Simulation summary

Task: estimate the r²SCAN result for monoclinic LiErO<sub>2</sub> (remark: 4f levels left out).
Answer: energy above the hull (EAH) 13 meV/atom and D<sub>calc</sub> 6.87 g cm⁻³

Task: estimate the r2SCAN with HSE06 band edges result for Ni on Y's site in LaY7O12 [C2/c] (site 8f at 0.22 0.25 0.72, in the growth that favours it most) (remark: further charges may be stable).
Answer: defect formation energy at the valence band maximum (q = 0) 2.64 eV, defect formation energy at the valence band maximum (q = -1) 4.54 eV and defect formation energy at the valence band maximum (q = -2) 8.61 eV

Task: estimate the HSE06 + spin-orbit coupling result for electrons in B20 cobalt monosilicide [P2<sub>1</sub>3].
Answer: max. power factor/τ (T = 300 K) 4.6 ×10¹⁰ W/(m K² s), max. power factor/τ (T = 600 K) 17 ×10¹⁰ W/(m K² s) and max. power factor/τ (T = 900 K) 31 ×10¹⁰ W/(m K² s)

Q: What does PBEsol give for ScTiAu<sub>2</sub> [Pmm2] (SL with (m, n) = (1, 1))?
A: The mean separation ⟨d⟩ between scandium and its 12 closest neighbors is 2.941 angstrom.

Q: What does r2SCAN+U give for CsZnPuCl6 [P312]?
A: The enthalpy of formation is -2.0 eV atom⁻¹.

Q: What does r²SCAN give for La6N3SeS2 [C2/m]?
A: The mean Bader charge on lanthanum atoms is 1.64 e, the mean Bader charge on nitrogen atoms is -1.87 e, the mean Bader charge on selenium atoms is -1.37 e and the mean Bader charge on sulfur atoms is -1.44 e.

Q: What does HSE06 with spin-orbit coupling where it matters, over all directions give for Sr<sub>2</sub>Mg(BO<sub>3</sub>)<sub>2</sub> [C2/m]?
A: The electron effective mass is 0.57 m₀.

Task: estimate the Boltzmann equation in r2SCAN+rVV10 result for Mg2ZnS3 [Cmc21] (temperature: 300).
Answer: mean κ<sub>lat</sub> at room temperature obtained by solving the phonon Boltzmann equation with r2SCAN force constants 13.81 W/m·K, worst-direction phonon thermal conductivity k<sub>ph</sub> at room temperature (Boltzmann transport, r2SCAN) 12.42 W/m·K, highest-to-lowest directional ratio of lattice thermal conductivity κ<sub>l</sub> at room temperature obtained by solving the BTE with r2SCAN force constants 1.26, ⟨Γ/ω⟩ (phonon BTE, r2SCAN, 300 K) 0.92 % and off-diagonal share of the lattice thermal conductivity at room temperature from r2SCAN Boltzmann transport 1.25 %

Task: estimate the PET-OMat-S (machine-learned potential) result for VB4 [Immm] (remark: without LO-TO splitting).
Answer: ω<sub>max</sub>(Γ) 871 cm⁻¹

Task: estimate the r²SCAN result for CeMnSi<sub>2</sub> [Cmcm].
Answer: real part of the dielectric function at 633 nm 6.6 and imaginary part of the relative permittivity at 633 nm 19

In the lab, the interface of GaSb with InAs shows a valence band offset of 0.51 eV (GaSb's edge is the higher, (001) face). In the lab, the interface of InAs with GaSb shows a conduction band offset of 0.88 eV (GaSb's edge is the higher, 300 K).
Task: estimate the HSE06 + spin-orbit coupling result for the indium arsenide–gallium antimonide heterointerface, (001) orientation, at the in-plane lattice constant of AlSb.
Answer: conduction-band edge of GaSb above that of InAs 0.812 eV, valence-band edge of InAs above that of GaSb -0.521 eV, theoretical band gap of InAs 0.175 eV and theoretical band gap of GaSb 0.466 eV

Task: estimate the r²SCAN result for Sc2ZrPdO [P4/mmm].
Answer: bare intraband plasma frequency ħω_p 3.81 eV, lowest bulk plasmon energy 13.25 eV, α<sub>s</sub> (opaque sample) 46 %, visible light transmittance of a 10 nm film 26 %, spectral extent of optical hyperbolicity 0.00 eV and average interband dielectric loss factor ε″ over the 800–2500 nm band 26

Q: What does r²SCAN give for TiMoRe<sub>2</sub> [R3m]?
A: The cell volume per atom is 15 Å3/atom.

Q: What does r2SCAN with HSE06 band edges give for a Zn atom occupying a Ga lattice site (Zn<sub>Ga</sub>) in hexagonal digallium trisulfide [P6<sub>1</sub>] (position 6a, x/a = 0.01, y/b = 0.33, z/c = 0) (remark: further charges may be stable)?
A: The unpaired-spin count for q = 0 is 1 and the unpaired-spin count for q = -1 is 0.00.

Q: What does r²SCAN give for ScNiSn<sub>2</sub> [Cmcm]?
A: The bulk resistivity times mean free path along the axis where the product is largest is 22.5 ×10⁻¹⁶ Ω m².

Task: estimate the r2SCAN with HSE06 band edges result for a Si interstitial defect (Si<sub>i</sub>) in cubic scandium(III) oxide.
Answer: (4+/2+) level relative to the valence band maximum 3.52 eV, (4+/2+) level's depth below the conduction band minimum 2.17 eV, (2+/0) level relative to the valence band maximum 4.46 eV, (2+/0) level's depth below the conduction band minimum 1.24 eV, (0/-) level relative to the valence band maximum 4.92 eV and (0/-) level's depth below the conduction band minimum 0.77 eV